Calculations on CuPd(110)/LaAlO$_{3}$(11−20) with r2SCAN+rVV10 yield a spacing of 1.81 Å.
With hybrid DFT (HSE06), we obtain for a defect pair of Si at the B position and O at the N position (Si$_{\mathrm{B}}$–O$_{\mathrm{N}}$) in cubic boron nitride a transition level above valence band (+2/0) of 3.94 eV and a transition level below conduction band (+2/0) of 1.86 eV.
With DFT (r2SCAN), we obtain for the TiCu$_{2}$Cs$_{2}$Te$_{4}$ (010) surface (#21) a surface ionization energy of 1.89 eV.
With r2SCAN+rVV10, we obtain for CuNi (#141) a density of states within about 0.2 eV of the Fermi level of 1.288 states/eV per atom and a mean Fermi velocity of 1.761 10⁵ m/s.
With r2SCAN+rVV10, we obtain for CuAuSeS$_{3}$ (#11) an energy of formation of -0.15 eV per atom.
Calculations on Ba2Nb6O15(TeO3)2 (C2/m) with hybrid DFT (HSE06) yield a computed least direct gap of 3.73 eV, a computed band gap with spin-orbit coupling of 3.68 eV and a computed least direct gap with spin-orbit coupling of 3.73 eV.
With r2SCAN+rVV10, we obtain for Ba2CeMnS5 (Cmc21) an electron density of states mass of 27 m_e, an effective density of conduction states at 300 K of 3.5e+21 per cm³, a distance to the next conduction band of its spin of 0.00 eV, a hole mass of 3.3 m_e, a hole density of states mass of 5.1 m_e and an effective density of valence states at 300 K of 2.9e+20 per cm³.
Calculations on TiRb$_{2}$At$_{6}$ (#225) with hybrid DFT (HSE06) yield a computed least direct gap of 1.43 eV, a computed band gap with spin-orbit coupling of 0.96 eV and a computed least direct gap with spin-orbit coupling of 1.00 eV.
With DFT (r2SCAN), we obtain for SrCuAuSi2 (I-4m2) a quadrupole coupling size (Cu) of 2.71 MHz, a highest NQR line (Cu) of 1.36 MHz and a field gradient's asymmetry (Si) of 0.65.
With r2SCAN with HSE06 band edges, we obtain for interstitial Bi in BiB3O6 (Pca21) (in the growth that favours it most) a formation energy with Fermi level in mid gap of 7.32 eV.
Calculations on BiTeF (P63mc) with hybrid DFT (HSE06) yield a computed band gap of 1.79 eV.
With r2SCAN+rVV10 with HSE06 band edges, we obtain for a cubic NaBr(100)/tetragonal ZnSnAs$_{2}$(100) heterostructure a valence offset (film less substrate) of -3.03 eV and a conduction offset (film less substrate) of 1.66 eV.
With DFT (r2SCAN), we obtain for AlZnIr$_{2}$Co$_{2}$Ti$_{2}$ (#115) a net moment of 0.00 μB per atom.
Calculations on BaMn2Cu3GeAs2 (P4mm) with DFT (r2SCAN) yield an energy of formation of -0.44 eV per atom.
With DFT (PBEsol), we obtain for ScCa$_{2}$O$_{3}$Cl (#129) (remark: without LO-TO splitting) a top optical phonon of 695 cm⁻¹.
With DFT (PBEsol), we obtain for ZrYSb$_{2}$ (#166) an elastic constant C13 of 67.95 GPa, an elastic constant C33 of 111.8 GPa, an elastic constant C44 of 70.07 GPa, a Poisson's ratio (Hill average) of 0.285, a longitudinal speed of sound in a polycrystal of 4.505 km/s and a transverse speed of sound in a polycrystal of 2.469 km/s.
With DFT (r2SCAN), we obtain for Ag$_{4}$Mg$_{6}$Ca (#187) a resistivity times mean free path along worst axis of 16.4 ×10⁻¹⁶ Ω m².
With DFT (PBEsol), we obtain for Nb$_{2}$O$_{5}$ (diniobium pentoxide) (#12) a static permittivity of 30.0. As measured, Nb2O5 (amorphous) has a static permittivity of 41.4 (ac value).
With r2SCAN+rVV10, we obtain for Pnma MoO3(100) on P-3m1 Ac2O3(0001) a work of separation of 0.40 J/m², a shortest distance across of 2.73 Å and an interface dipole of 0.92 eV.
With r2SCAN+rVV10 and PBEsol+U, we obtain for In$_{2}$FeTeSe$_{3}$ (#1) a largest longitudinal e of 0.19 C/m², a largest longitudinal d of 3.9 pC/N, a largest shear d of 7.8 pC/N, a size of hydrostatic d of 0.9 pC/N, a largest longitudinal g of 36.2 mV m/N and a largest thickness coupling k2 of 0.5 %.
Calculations on BaFe$_{2}$P$_{2}$O$_{7}$F$_{2}$ (#59) with r2SCAN+U yield a highest mode slope of 5.7 cm-1/GPa, a highest mode Gruneisen parameter of 0.41, a least Gruneisen parameter of modes from 50 cm-1 of -0.38 and a bulk modulus of 82 GPa.
With vdW-DF2, we obtain for CoCl$_{3}$ (cobaltic chloride) (#148) a volume of 22.2 Å³ per atom.
With hybrid DFT (HSE06), we obtain for bismuth iridium oxide (Bi₃IrO₆) (Ia3̄, no. 206) a net moment of 0.00 μB per atom.
With DFT (r2SCAN), we obtain for CdBa$_{2}$H$_{6}$ (#164) (keeping the Ba$_{2}$MgH$_{6}$ lattice) a mean distance to the nearest neighbour of 2.178 Å and a mean distance from the Cd site to its 6 nearest neighbours of 2.016 Å.
Calculations on Y$_{2}$Ce$_{5}$O$_{13}$ (#160) with r2SCAN shifted to the HSE06 gap yield a refractive index at 589 nm (across c) of 2.40 and a refractive index at 589 nm (along c) of 2.39.
Calculations on a tetragonal AgGaSe$_{2}$(101)/orthorhombic Ba$_{2}$PdF$_{6}$(100) heterostructure with r2SCAN+rVV10 with HSE06 band edges yield a valence offset (film less substrate) of 2.91 eV and a conduction offset (film less substrate) of 0.272 eV.
Calculations on ScYRb$_{2}$Se$_{4}$ (#10) with DFT (LDA) yield a volume of 27.2 Å³ per atom.
With HSE06 with spin–orbit coupling, we obtain for GeTe$_{2}$ (germanium ditelluride) (#122) a undoped carriers of each sign (300 K) of 7.4e+13 per cm³, a undoped carriers of each sign (600 K) of 8.4e+16 per cm³ and a undoped carriers of each sign (900 K) of 1.3e+18 per cm³.
Calculations on Zn$_{3}$Sr$_{2}$Si (#69) with DFT (r2SCAN) yield a density of 4.53 g/cm³, an energy above competing phases of 34 meV/atom, a cohesive energy of 2.46 eV/atom and a states at Fermi level of 0.39 per eV per atom.
With hybrid DFT (HSE06), we obtain for a native O interstitial (O$_{\mathrm{i}}$) in La$_{2}$Si$_{2}$O$_{7}$ glass (mean value for the sites sampled) (remark: this method missed its lab check; a learned potential made the glass; only 2 of 6 sites gave a value) a vertical level above valence band (charge 0 to +1) of -0.21 eV and a vertical level below conduction band (charge 0 to +1) of 6.24 eV.
With DFT (r2SCAN), we obtain for Mo$_{3}$KO$_{6}$ (#2) a computed band gap of 0.00 eV.
Calculations on SnIn$_{5}$Mg$_{8}$ (#82) with DFT (r2SCAN) yield a resistivity times mean free path along worst axis of 20.0 ×10⁻¹⁶ Ω m².